DFT results

crystal & space group & method & unit cell volume (Z = 8) [Å³] \\
\hline
Cs2CuNbTe4 & Fddd & r2SCAN meta-GGA & 2611 \\